DFT results

Formula & Space group & Functional & Computed lowest direct band-gap energy E$_{dir}$ [eV] \\
\hline
Na$_{2}$PbGeCl$_{6}$ & R3, #146 & HSE & 4.637 \\
GeSiO$_{4}$ & Cmmm, #65 & vdW-DF2 & 2.008 \\